Simulation summary

Ir<sub>6</sub>GeP<sub>2</sub> (space group Immm); r²SCAN; plasmonic quality −ε1/ε2 at 800 nm 3.42; reflectance at 800 nm 89 %; transmittance of daylight through a film 10 nm thick 46 %; contrast of the reflectance between polarisations at 800 nm 1 points
CaCu<sub>2</sub>Si<sub>2</sub> (space group I4/mmm); r²SCAN; plasmonic quality −ε1/ε2 at 800 nm 0.81; reflectance at 800 nm 63 %; transmittance of daylight through a film 10 nm thick 47 %; contrast of the reflectance between polarisations at 800 nm 19 points; ratio of the second-greatest to the greatest of the three principal plasma energies 0.85